crystal, space group, method, remark, electron band mass [m_0]
C₆H₁₄N₂O₁₀, P-1, rVV10, doubtful, 6.14
HgBi₂F₈, C2/m, WC, doubtful: it relaxed to a cell whose proportions differ from the given one's by over 8%, 1.63
C₆H₅FN₂, P-1, rVV10, doubtful, 5.04
PrHf₃F₁₅, R3m, r2SCAN meta-GGA, -, 13.00